DFT results

According to r²SCAN, Ba4CuAu3 [Pmm2, orthorhombic] has an interband ε2 (3 eV) of 5.8 and an interband ε2 (5 eV) of 4.4.